First-principles data

formula; symmetry; method; result
monoclinic Y3Sn2Si2; C2/m; DFT (r2SCAN); "plasma frequency 3.30 eV; rms Fermi velocity 4.89 ×10⁵ m/s; resistivity times mean free path 23.5 ×10⁻¹⁶ Ω m²; lowest plasma frequency 2.91 eV; highest plasma frequency 3.66 eV; resistivity times mean free path along best axis 18.5 ×10⁻¹⁶ Ω m²"
monoclinic Ni4AuGa; C2/m; DFT (r2SCAN); "plasma frequency 4.96 eV; rms Fermi velocity 3.50 ×10⁵ m/s; resistivity times mean free path 9.14 ×10⁻¹⁶ Ω m²; lowest plasma frequency 4.50 eV; highest plasma frequency 5.39 eV; resistivity times mean free path along best axis 8.71 ×10⁻¹⁶ Ω m²"
tetragonal SmPdSb2; P4/nmm; DFT (r2SCAN); "plasma frequency 4.21 eV; rms Fermi velocity 5.26 ×10⁵ m/s; resistivity times mean free path 16.5 ×10⁻¹⁶ Ω m²; lowest plasma frequency 2.58 eV; highest plasma frequency 4.82 eV; resistivity times mean free path along best axis 12.7 ×10⁻¹⁶ Ω m²"
trigonal Sc3Mg2In; P-3m1; DFT (r2SCAN); "plasma frequency 2.88 eV; rms Fermi velocity 3.05 ×10⁵ m/s; resistivity times mean free path 20.2 ×10⁻¹⁶ Ω m²; lowest plasma frequency 2.81 eV; highest plasma frequency 2.92 eV; resistivity times mean free path along best axis 19.5 ×10⁻¹⁶ Ω m²"
C15 HfFe2; Fd-3m; DFT (r2SCAN); "plasma frequency 3.98 eV; rms Fermi velocity 4.37 ×10⁵ m/s; resistivity times mean free path 14.1 ×10⁻¹⁶ Ω m²; spin polarisation of current 26 %"
CrNbSe5; P21/m; r2SCAN+rVV10; "plasma frequency 1.43 eV; rms Fermi velocity 2.63 ×10⁵ m/s; resistivity times mean free path 69.4 ×10⁻¹⁶ Ω m²; lowest plasma frequency 0.77 eV; highest plasma frequency 2.09 eV; resistivity times mean free path along best axis 35.2 ×10⁻¹⁶ Ω m²"
tetragonal LiRh4In3; I4/mmm; DFT (r2SCAN); "plasma frequency 5.41 eV; rms Fermi velocity 7.26 ×10⁵ m/s; resistivity times mean free path 13.2 ×10⁻¹⁶ Ω m²; lowest plasma frequency 5.29 eV; highest plasma frequency 5.47 eV; resistivity times mean free path along best axis 12.9 ×10⁻¹⁶ Ω m²"
monoclinic Zr2MnGe2; C2/m; DFT (r2SCAN); "plasma frequency 1.77 eV; rms Fermi velocity 2.08 ×10⁵ m/s; resistivity times mean free path 36.2 ×10⁻¹⁶ Ω m²; lowest plasma frequency 1.66 eV; highest plasma frequency 1.89 eV; resistivity times mean free path along best axis 31.2 ×10⁻¹⁶ Ω m²"
orthorhombic CrFe2Zn; Cmmm; DFT (r2SCAN); "plasma frequency 4.82 eV; rms Fermi velocity 4.19 ×10⁵ m/s; resistivity times mean free path 9.75 ×10⁻¹⁶ Ω m²; lowest plasma frequency 4.05 eV; highest plasma frequency 5.18 eV; resistivity times mean free path along best axis 7.86 ×10⁻¹⁶ Ω m²"
monoclinic CuZn5; Cm; DFT (r2SCAN); "plasma frequency 8.27 eV; rms Fermi velocity 14.1 ×10⁵ m/s; resistivity times mean free path 10.4 ×10⁻¹⁶ Ω m²; lowest plasma frequency 8.04 eV; highest plasma frequency 8.47 eV; resistivity times mean free path along best axis 10.0 ×10⁻¹⁶ Ω m²"
FeB-type HfB; Pnma; DFT (r2SCAN); "plasma frequency 4.86 eV; rms Fermi velocity 5.62 ×10⁵ m/s; resistivity times mean free path 11.9 ×10⁻¹⁶ Ω m²; lowest plasma frequency 3.88 eV; highest plasma frequency 6.37 eV; resistivity times mean free path along best axis 7.03 ×10⁻¹⁶ Ω m²"
monoclinic Hf2Ti4C3S3; C2/c; DFT (r2SCAN); "plasma frequency 2.54 eV; rms Fermi velocity 3.84 ×10⁵ m/s; resistivity times mean free path 32.4 ×10⁻¹⁶ Ω m²; lowest plasma frequency 1.84 eV; highest plasma frequency 2.83 eV; resistivity times mean free path along best axis 26.3 ×10⁻¹⁶ Ω m²"
PtSeCl; P42/mmc; DFT (r2SCAN); "plasma frequency 4.80 eV; rms Fermi velocity 10.2 ×10⁵ m/s; resistivity times mean free path 23.0 ×10⁻¹⁶ Ω m²; lowest plasma frequency 0.98 eV; highest plasma frequency 8.20 eV; resistivity times mean free path along best axis 8.22 ×10⁻¹⁶ Ω m²"
DyMg; Pm-3m; DFT (r2SCAN); "plasma frequency 4.12 eV; rms Fermi velocity 3.75 ×10⁵ m/s; resistivity times mean free path 11.5 ×10⁻¹⁶ Ω m²"
MgCr3Am4O12; P-1; r2SCAN+U; "plasma frequency 1.01 eV; rms Fermi velocity 1.21 ×10⁵ m/s; resistivity times mean free path 61.2 ×10⁻¹⁶ Ω m²; lowest plasma frequency 0.52 eV; highest plasma frequency 1.57 eV; resistivity times mean free path along best axis 26.5 ×10⁻¹⁶ Ω m²"
orthorhombic V6Mo5Ru; Immm; DFT (r2SCAN); "plasma frequency 6.42 eV; rms Fermi velocity 6.36 ×10⁵ m/s; resistivity times mean free path 7.99 ×10⁻¹⁶ Ω m²; lowest plasma frequency 6.07 eV; highest plasma frequency 6.83 eV; resistivity times mean free path along best axis 7.25 ×10⁻¹⁶ Ω m²"
tetragonal KEuFe4P4; P4/mmm; DFT (r2SCAN); "plasma frequency 1.07 eV; rms Fermi velocity 1.02 ×10⁵ m/s; resistivity times mean free path 48.5 ×10⁻¹⁶ Ω m²; lowest plasma frequency 0.69 eV; highest plasma frequency 1.21 eV; resistivity times mean free path along best axis 38.8 ×10⁻¹⁶ Ω m²"
tetragonal Zr4Cr; I4/m; DFT (r2SCAN); "plasma frequency 2.94 eV; rms Fermi velocity 2.40 ×10⁵ m/s; resistivity times mean free path 14.9 ×10⁻¹⁶ Ω m²; lowest plasma frequency 2.43 eV; highest plasma frequency 3.76 eV; resistivity times mean free path along best axis 9.24 ×10⁻¹⁶ Ω m²"
orthorhombic Sc3PtO; Cmcm; DFT (r2SCAN); "plasma frequency 2.40 eV; rms Fermi velocity 2.28 ×10⁵ m/s; resistivity times mean free path 21.2 ×10⁻¹⁶ Ω m²; lowest plasma frequency 1.69 eV; highest plasma frequency 3.09 eV; resistivity times mean free path along best axis 13.2 ×10⁻¹⁶ Ω m²"
La3PdAl3Ge2; P-62m; DFT (r2SCAN); "plasma frequency 2.60 eV; rms Fermi velocity 3.70 ×10⁵ m/s; resistivity times mean free path 28.7 ×10⁻¹⁶ Ω m²; lowest plasma frequency 2.41 eV; highest plasma frequency 2.69 eV; resistivity times mean free path along best axis 28.2 ×10⁻¹⁶ Ω m²"
Y4IrAg3; P4/mmm; DFT (r2SCAN); "plasma frequency 4.95 eV; rms Fermi velocity 5.57 ×10⁵ m/s; resistivity times mean free path 12.1 ×10⁻¹⁶ Ω m²; lowest plasma frequency 4.82 eV; highest plasma frequency 5.01 eV; resistivity times mean free path along best axis 11.3 ×10⁻¹⁶ Ω m²"
monoclinic CuCrHfS4; P21/m; DFT (r2SCAN); "plasma frequency 1.31 eV; rms Fermi velocity 2.30 ×10⁵ m/s; resistivity times mean free path 73.3 ×10⁻¹⁶ Ω m²; lowest plasma frequency 0.37 eV; highest plasma frequency 1.66 eV; resistivity times mean free path along best axis 49.6 ×10⁻¹⁶ Ω m²"
triclinic CaLa6Rh4; P1; DFT (r2SCAN); "plasma frequency 1.71 eV; rms Fermi velocity 2.22 ×10⁵ m/s; resistivity times mean free path 40.5 ×10⁻¹⁶ Ω m²; lowest plasma frequency 1.60 eV; highest plasma frequency 1.81 eV; resistivity times mean free path along best axis 37.3 ×10⁻¹⁶ Ω m²"
Mg7Pd; R-3m; DFT (r2SCAN); "plasma frequency 6.20 eV; rms Fermi velocity 9.97 ×10⁵ m/s; resistivity times mean free path 13.4 ×10⁻¹⁶ Ω m²; lowest plasma frequency 5.79 eV; highest plasma frequency 6.39 eV; resistivity times mean free path along best axis 12.7 ×10⁻¹⁶ Ω m²"